Computed values

| crystal | symmetry | functional | result |
|---|---|---|---|
| Cs$_2$TlNpBr$_6$ | Pmmn, No. 59 | r2SCAN+U | formation enthalpy -1.8 eV atom⁻¹ |
| CdAlSbSe | R3m, No. 160 | hybrid DFT (HSE06) | calculated electronic band gap 1.3 eV |